Crystal	Symmetry	System	Theory	Remark	Result
monoclinic P3Sr	C2/m	(100) surface plane, P-terminated, with 2 P beneath	DFT-r2SCAN	-	outer atoms move out from slab middle (P) -0.29 Å
orthorhombic Hf2Ta3W3	Immm	-	DFT-r2SCAN	-	energy of formation 0.05 eV/atom
monoclinic BaC2O6Sr	C2/c	conduction electrons	HSE06+SOC	-	Seebeck coefficient at 600 K (doping 1e+18 per cm³) -628 μV/K; Seebeck coefficient at 600 K (doping 1e+19 per cm³) -431 μV/K; Seebeck coefficient at 600 K (doping 1e+20 per cm³) -240 μV/K; Seebeck coefficient at 600 K (doping 1e+21 per cm³) -79 μV/K
ilmenite NiO3Ti	-	at 8 GPa	DFT-HSE06	-	theoretical band gap 4.00 eV
tetragonal K2S4SnSr	I-42m	-3% biaxial strain in the (001) plane	r²SCAN+D3(BJ)	-	static permittivity 8.8
orthorhombic Al2O5Sr2	Ima2	O self-interstitial (O_i)	r²SCAN with HSE06 band edges	further charges may be stable	zero phonon line (electron capture at charge -1) 2.99 eV; relaxation energy (electron capture at charge -1) 1.35 eV; mean phonon energy (electron capture at charge -1) 63 meV; lower bound on the Huang Rhys factor (electron capture at charge -1) 21.5; classical barrier to nonradiative capture (electron capture at charge -1) 0.50 eV; emission peak if radiative (electron capture at charge -1) 1.64 eV
orthorhombic F6RbScZn	Imma	-	DFT-r2SCAN	-	electron density of states mass 0.58 m_e; effective density of conduction states at 300 K 1.1e+19 per cm³; distance to the next conduction band 0.29 eV; hole mass 3.6 m_e; hole density of states mass 6.8 m_e; effective density of valence states at 300 K 4.4e+20 per cm³
hexagonal CoKO9P3	P-6c2	-	r²SCAN+U	-	theoretical least direct gap 3.91 eV
tetragonal Ge2Sn	P4/nmm	on the lattice of Ni2Sn	DFT-PBEsol	-	density of states within about 0.2 eV of the Fermi level 0.382 states/eV per atom; Drude plasma energy (mean over directions) 11.69 eV; Drude plasma energy (in the basal plane) 12.25 eV; Drude plasma energy (along c) 10.49 eV; resistivity times mean free path, ρλ (mean over directions) 5.465 10⁻¹⁶ Ω m²; resistivity times mean free path, ρλ (in the basal plane) 5.087 10⁻¹⁶ Ω m²
ZrTe2(0001) [P-3m1]/La2O3(0001) [P-3m1]	-	-	r²SCAN+rVV10	-	shortest distance across 3.53 Å; interface dipole 0.0286 eV
cubic perovskite BaO3Zr	-	-	r²SCAN0	-	elastic constant C33 338 GPa; elastic constant C44 97.8 GPa; elastic constant C66 97.8 GPa
hexagonal AgGeLa3Te7	P63	at 300 K	r²SCAN+rVV10	-	frequency below which heat is carried in 100 nm grains (50%) 28 cm-1; frequency below which heat is carried in 100 nm grains (90%) 77 cm-1